Calculated properties

crystal, symmetry, theory, remark, result
Al4 V1, Im-3m, DFT (PBEsol), -, conventional cell volume 196.4 Å³; number of formula units Z 2
B1 O4 Sb1, I41/amd, r2SCAN meta-GGA, -, conventional cell volume (Z = 4) 215.5 Å³
Ag1 Bi1 Sn1, I4mm, DFT (PBEsol), -, conventional cell volume (Z = 2) 146.1 Å³; volume per atom 24.35 Å³
Cr3Co3Ir2, P-6m2, r2SCAN meta-GGA, -, conventional cell volume 92.35 Å³; number of formula units Z 1
bismuth telluride chloride (BiTeCl), P63mc, r²SCAN+D3(BJ), -, conventional cell volume 198.5 Å³; number of formula units Z 2
Rb2Fe5O9, P-3m1, r²SCAN+U, -, conventional cell volume (Z = 1) 218.1 Å³; volume per atom 13.63 Å³
Zr2VAl3, Cmcm, r2SCAN meta-GGA, -, conventional cell volume (24 atoms) 429.4 Å³
Pb2ZrTiO6, P4mm, BLYP, doubtful: it relaxed to a cell whose proportions differ from the given one's by over 8%, conventional cell volume (10 atoms) 154.9 Å³
Pd1 Pt1 Si1, P4/nmm, MACE-MPA-0 (machine-learned potential), -, conventional cell volume (Z = 2) 93.88 Å³
Ge2 N4 Si1, I-42d, DFT (PBE), -, conventional cell volume 306.8 Å³; number of atoms in the cell 28; volume per atom 10.96 Å³
C1 N1 Zr3, R3c, optB88-vdW, -, conventional cell volume (hexagonal axes) 451.4 Å³; number of formula units Z 6
Gd1 Li1 Te2, R-3m, r2SCAN meta-GGA, -, "conventional cell volume (hexagonal axes, 12 atoms) 354.0 Å³"
Ga2 Na2 S6 Si1, Fdd2, r2SCAN meta-GGA, -, conventional cell volume 2041 Å³; number of atoms in the cell 88
In3Ga2Bi5, R3m, r2SCAN meta-GGA, -, conventional cell volume (hexagonal axes) 1079 Å³; number of atoms in the cell 30; volume per atom 35.96 Å³
Ge7 Sn1, R3, SevenNet-l3i5 (machine-learned potential), -, "conventional cell volume (hexagonal axes, 24 atoms) 556.2 Å³; volume per atom 23.18 Å³"
Al4 P3 Sb1, I-42m, r2SCAN meta-GGA, -, conventional cell volume 359.1 Å³; number of atoms in the cell 16
As1 La4 P1 Sb2, Cmmm, DFT (PBEsol), -, conventional cell volume (16 atoms) 490.8 Å³
Fe1 Sb1 Se1, P21/c, r2SCAN meta-GGA, -, conventional cell volume (Z = 4) 215.5 Å³
silver thiogallate (AgGaS2), Ama2, DFT (PBEsol), -, conventional cell volume (Z = 8) 685.7 Å³
Ca1 Co10 Mn1, P6/mmm, PET-OMat-S (machine-learned potential), -, conventional cell volume (12 atoms) 158.1 Å³; volume per atom 13.17 Å³
As6 Ga5 Sb1, P31m, PET-MAD-S 1.6 (machine-learned potential), -, conventional cell volume (12 atoms) 296.7 Å³
Al4 Bi1 N1 P2, P-4m2, BEEF-vdW, -, conventional cell volume 160.3 Å³; number of atoms in the cell 8
Al1 In1 La1 Y1, Imm2, r²SCAN+SOC, -, conventional cell volume 217.8 Å³; number of atoms in the cell 8; volume per atom 27.22 Å³
O48 Pd1 W12 Y11, Pm, r²SCAN+U, -, conventional cell volume (72 atoms) 937.4 Å³
Na1 Sr3 Zn5, Fdd2, r2SCAN meta-GGA, -, conventional cell volume 1968 Å³; number of formula units Z 8
NaSe, P63/mmc, DFT-LDA, -, conventional cell volume (8 atoms) 186.5 Å³; volume per atom 23.31 Å³
Ba2 F24 P1 V3, P1, HSE06 hybrid DFT, -, conventional cell volume 484.2 Å³; number of atoms in the cell 30
scheelite-type lutetium arsenate, -, SevenNet-0+D3(BJ) (machine-learned potential), -, conventional cell volume (24 atoms) 268.6 Å³
B4 Mg1 Mn1, Pbam, HSE06 hybrid DFT, -, conventional cell volume 209.0 Å³; number of atoms in the cell 24
Mg2 Sc1 Y3, P4/mmm, r2SCAN meta-GGA, -, conventional cell volume 169.8 Å³; number of formula units Z 1; volume per atom 28.30 Å³
La2 Pt6 Zn1, P-3m1, r2SCAN meta-GGA, -, conventional cell volume 171.3 Å³; number of formula units Z 1
O7 Si2 Ti2, C2/m, r²SCAN+U, -, conventional cell volume 243.3 Å³; number of formula units Z 2